Task: estimate the r²SCAN+U, scaled to measurement result for tetragonal CdCl2F4Pb2 (I4/mmm).
Answer: r2SCAN+U-derived photon energy of Mn(II) emission 2.30 eV

Task: estimate the r²SCAN+U, scaled to measurement result for tetragonal CdS4SiZn (I-4) (ion: Mn2+).
Answer: r2SCAN+U-derived photon energy of Mn(II) emission 2.09 eV

Task: estimate the r²SCAN+U, scaled to measurement result for defect chalcopyrite cadmium aluminum selenide (I-4) (ion: Mn2+).
Answer: r2SCAN+U-derived photon energy of Mn(II) emission 2.20 eV

Task: estimate the r²SCAN+U, scaled to measurement result for hexagonal thallium magnesium chloride (P6_3/mmc).
Answer: r2SCAN+U-derived photon energy of Mn(II) emission 1.75 eV